Q: What does r²SCAN give for RuPt2 (P-3m1, No. 164)?
A: The entropy at 298.15 K is 113.31 J/(mol K).

Task: estimate the r²SCAN result for EuPtIn4 (Cmcm, No. 63).
Answer: energy above the ground-state hull 0.0 meV atom⁻¹, energy of cohesion 3.55 eV atom⁻¹, Fermi-level density of states 0.39 per eV per atom, unrenormalized Sommerfeld coefficient γ0 5.46 mJ/(mol K²), D_calc 9.33 g/cm3 and heat of formation with spin-orbit effects included -0.637 eV atom⁻¹

Task: estimate the GGA-PBEsol result for Pb3SeTe2 (P-3m1, No. 164).
Answer: entropy at 298.15 K 319.38 J/(mol K)

Q: What does r²SCAN give for LaPd5In2 (Immm, No. 71)?
A: The energy above the ground-state hull is 62 meV atom⁻¹, the energy of cohesion is 4.32 eV atom⁻¹, the Fermi-level density of states is 0.39 per eV per atom, the unrenormalized Sommerfeld coefficient γ0 is 7.36 mJ/(mol K²) and the D_calc is 9.51 g/cm3.